DFT results

| compound | space group | system | functional | remark | result |
|---|---|---|---|---|---|
| rhombohedral ordered Ba0.8Sr0.2H2 | No. 166 | - | r²SCAN | - | electron effective mass for density of states calculations 1.2 m_0; effective DOS N_c (T = 300 K) 3.4e+19 cm^-3; energy separation between the two lowest conduction bands 0.27 eV; valence-band hole effective mass 0.57 m_0; m_dh* 0.53 m_0; valence band effective density of states N_v at 300 K 9.7e+18 cm^-3 |
| Sr5Ta5O17 | Pnnm | (100) surface, ending in half a plane of O over Sr5Ta5O5 | r²SCAN | - | specific surface energy 1.29 J m⁻² |
| orthorhombic antimony trisulfide | - | - | r2SCAN+rVV10 | - | magnetization M 0.00 μB/atom |
| L21 InPd2Y | - | - | r2SCAN+rVV10 | - | V/N 19.0 Å³/atom |
| Sc4Mg3Co | P4/mmm | - | r²SCAN | - | V_zz(Co) 0.33 ×10²¹ V/m²; Co-site field-gradient asymmetry parameter 0.00; magnitude of C_Q(Co) 3.38 MHz; highest NQR transition frequency for Co 0.724 MHz |
| cubic YZn(111) grown on cubic CaF2(111) | - | - | r2SCAN+rVV10 | this method failed a lab check: work of separation | work per unit area to separate the interface into two free surfaces 0.617 J m⁻² |
| monoclinic W2Mg4O9 | No. 15 | - | r2SCAN+U | - | electron effective mass 5.40 m_0 |
| monoclinic Ni3Sn4(100) grown on rhombohedral AlF3(10-11) | - | - | r2SCAN+rVV10 | - | minimum interfacial distance 1.95 Å |
| orthorhombic MgSrN | No. 63 | - | r2SCAN+rVV10 | - | unscreened plasma frequency 3.06 eV; √⟨v_F²⟩ 5.27 ×10⁵ m/s; interconnect figure of merit ρλ 28.4 ×10⁻¹⁶ Ω m²; lowest Drude plasma frequency 0.82 eV; maximum plasma frequency 3.98 eV; electrical resistivity times electron mean free path (ρ·λ) for transport along the best axis 17.4 ×10⁻¹⁶ Ω m² |
| orthorhombic Pt2RuLa4 | No. 55 | - | r²SCAN | - | formation energy from the elements -0.84 eV/atom |
| tetragonal AuRhCa2N | No. 123 | - | PBEsol | - | in-plane ρ_0 × λ (⊥ c) 35.24 10⁻¹⁶ Ω m²; (ρλ)_c 6.467 10⁻¹⁶ Ω m²; VRH Poisson's ratio 0.277; longitudinal sound speed in the polycrystalline material 4.631 km s⁻¹; speed of sound (shear waves, polycrystal) 2.571 km s⁻¹; Debye temperature derived from elastic moduli 322.8 K |
| triclinic C8H12CuN6O6 | No. 2 | - | r2SCAN+rVV10 | - | distance between the nearest oxygen and hydrogen atoms 0.97 Å; distance between the nearest nitrogen and hydrogen atoms 1.02 Å; distance between the nearest carbon and hydrogen atoms 1.08 Å; distance between the nearest carbon and nitrogen atoms 1.16 Å; distance between the nearest oxygen and nitrogen atoms 1.26 Å; distance between the nearest carbon and oxygen atoms 1.32 Å |
| monoclinic La6Sb3TeSe2 | No. 12 | - | r2SCAN+rVV10 | - | Se 4p partial density of states at the Fermi level per eV per Se atom 0.050 |
| tetragonal Pd2LaSiP | No. 107 | - | r²SCAN | - | average QTAIM charge of La 1.61 e; average QTAIM charge of Pd -0.51 e; average QTAIM charge of Si 0.49 e; average QTAIM charge of P -1.07 e |
| orthorhombic SnZrTe4 | No. 36 | - | r2SCAN+rVV10 and r2SCAN | - | maximum e_33 over all directions 0.25 C/m²; longitudinal piezoelectric d constant maximised over direction 7.9 pC/N; highest piezoelectric d constant for shear deformation 16.1 pC/N; magnitude of the piezoelectric charge constant under hydrostatic pressure 4.8 pC/N; maximum longitudinal piezoelectric voltage coefficient 67.8 mV m/N; maximum piezoelectric coupling k² for the thickness mode 1.4 % |
| orthorhombic IrLaSb | No. 62 | - | r²SCAN | - | ε_2 at 0.5 eV excluding the intraband (Drude) term 39; ε_2 at 0.75 eV excluding the intraband (Drude) term 28; ε_2 at 1 eV excluding the intraband (Drude) term 24; ε_2 at 1.25 eV excluding the intraband (Drude) term 16; ε_2 at 1.5 eV excluding the intraband (Drude) term 17; ε_2 at 2 eV excluding the intraband (Drude) term 12 |
| rhombohedral ZrNaSe2 | No. 166 | - | r²SCAN | - | bulk modulus K 54 GPa |
| triclinic C10H28Cl2N2O2S2 | No. 2 | - | r2SCAN+rVV10 | - | rate of change of the band gap with pressure -5.9 meV/GPa; calculated V(dE_g/dV) 0.08 eV; calculated slope of the minimum direct gap vs. ln(V/V_0) 0.07 eV; K 13.8 GPa |
| tetragonal ZnNi2As2 | No. 139 | - | r2SCAN+rVV10 | - | formation energy from the elements -0.14 eV/atom |
| tetragonal Ta4N5(100) grown on α-W(110), coincidence cell 2 | - | - | r2SCAN+rVV10 | - | work per unit area to separate the interface into two free surfaces 3.94 J m⁻²; minimum interfacial distance 2.14 Å; CPD -1.53 eV |
| rhombohedral In2YCsCl6 | No. 146 | - | r2SCAN+rVV10 | - | E_above_hull 73 meV atom⁻¹; cohesion energy 3.76 eV/atom; ρ_calc 3.35 g cm⁻³ |
| monoclinic Hg2Sr3Sb4 | No. 12 | - | r2SCAN+rVV10 | - | ε_2 at 0.5 eV excluding the intraband (Drude) term 6.0; ε_2 at 0.75 eV excluding the intraband (Drude) term 5.5; ε_2 at 1 eV excluding the intraband (Drude) term 7.1; ε_2 at 1.25 eV excluding the intraband (Drude) term 6.7; ε_2 at 1.5 eV excluding the intraband (Drude) term 8.2; ε_2 at 2 eV excluding the intraband (Drude) term 15 |
| Y3FeAlS7 | P63 | - | r²SCAN | - | rate of change of the band gap with pressure -17.6 meV/GPa; calculated V(dE_g/dV) 1.16 eV; calculated slope of the minimum direct gap vs. ln(V/V_0) 0.37 eV; logarithmic volume derivative of the magnetic moment 0.16; K 66.0 GPa |
| orthorhombic Nb2Ba2Cs3O8 | No. 63 | - | r2SCAN+rVV10 | - | ρ_calc 4.83 g cm⁻³; cohesion energy 5.57 eV/atom |
| hexagonal IrB (iridium monoboride) | No. 187 | - | CHGNet 0.3.0 (machine-learned potential) | - | V/N 11.0 Å³/atom |
| 4H-silicon carbide | No. 186 | Si–F defect pair (Si_{C}–F_{i}) | r²SCAN | - | trap level E_t − E_v (+/3+) 0.20 eV; trap level E_t − E_v (-/+) 1.14 eV |
| PbTe1−xSex (x = 0.257) | No. 225 | randomly mixed alloy | r2SCAN+rVV10 | - | formation energy from the elements -0.53 eV/atom |
| monoclinic InTaO4(010)/hexagonal GaN(10-10) heterostructure | - | - | r2SCAN+rVV10 with HSE06 band edges | - | band offset VBM(InTaO4) − VBM(GaN) -2.15 eV; band offset CBM(InTaO4) − CBM(GaN) 0.00811 eV |
| monoclinic ordered BaAu3Ga0.5Al0.5 | No. 12 | - | r²SCAN | - | ε_2 at 3 eV excluding the intraband (Drude) term 7.0; ε_2 at 5 eV excluding the intraband (Drude) term 4.7 |
| tetragonal ordered Ga0.25In0.5Al0.25N | No. 123 | in the ScIn2AlN4 lattice | PBEsol | - | near-Fermi-level density of states (DOS, window half-width ≈ 0.2 eV) 0.132 states/eV per atom |
| hexagonal Al3PtSc3Ge2 | No. 189 | - | r²SCAN | - | superconducting Tc (mu* = 0.10) 4.8 K; superconducting Tc (mu* = 0.16) 2.1 K |
| monoclinic MoTaO | No. 4 | - | r²SCAN | - | V/N 14.4 Å³/atom |